Computed values

## Ruddlesden–Popper Sr3Rh2O7
DFT-r2SCAN results
principal EFG component Vzz at the Rh site: 9.03 ×10²¹ V/m²
ηQ(Rh): 0.01

## Na2ScCl5 in Cmcm
r2SCAN+rVV10 results
splitting of the top two valence bands: 0.09 eV

## Y-Ni-Ru compound Y3NiRu in Pmmn
DFT-r2SCAN results
unscreened intraband plasma energy: 2.73 eV
unscreened plasma energy (minimum over polarisation directions): 2.45 eV
lowest plasmon energy: 13.51 eV
−ε′/ε″ (633 nm): 0.06
percentage of solar radiation absorbed by an opaque slab: 43 %
VLT (10 nm film): 22 %

## Cs2Rb in P42/mnm
DFT-r2SCAN results
volume per atom: 114.1 Å³/atom

## C8H12BrN3O3S in P21
r2SCAN+rVV10 results
E_above_hull: 202 meV atom⁻¹
cohesive energy (E_coh): 4.52 eV per atom
density ρ: 1.90 g/cm³

## beta-SiC, Re substituting for Si (Re_Si)
r2SCAN with HSE06 band edges results
zero-phonon line energy E_ZPL for capture of an electron by the defect with charge +2: 1.75 eV
structural relaxation energy after a defect of charge +2 captures an electron: 0.32 eV
mean phonon energy of the q → q − 1 electron-capture transition with q = +2: 96 meV
lower bound on the Huang–Rhys factor S for electron capture in charge state +2: 3.3
classical electron capture barrier for charge state +2: 1.63 eV
photoluminescence peak energy for radiative recombination of a conduction-band electron with the defect in charge state +2: 1.43 eV

## In2AlAs3 in Cm
HSE12s results
calculated band-gap energy: 0.00 eV

## Nb-V-W compound NbV6W2 in P-1
DFT-r2SCAN results
DOS at EF: 1.05 per eV per atom